DFT results

formula & symmetry & system & method & result \\
\hline
CdHgO2 & R-3m & (11-20) surface, 3.5 Å film & HSE06 hybrid DFT & calculated electronic band gap 2.86 eV \\
RbCdCl3 & Pnma & Li on Cd's site & r2SCAN+rVV10 with HSE06 band edges & emission FWHM at 300 K for electron capture in charge state 0 0.75 eV \\
KPt2Se3 & R-3m, no. 166 & T = 300 K & r2SCAN+rVV10 & cubic force at classical thermal amplitudes (% of harmonic) 17; Γ_4ph as a percentage of Γ_total for heat-carrying phonons 10; percentage contribution of tunneling to thermal conductivity 3 \\
Ba3Sc(CO3)F7 & Cmcm & Mg on Sc's site & r2SCAN with HSE06 band edges & acceptor ionization energy (-1/0) 1.42 eV; trap depth Ec − Et (-1/0) 5.72 eV \\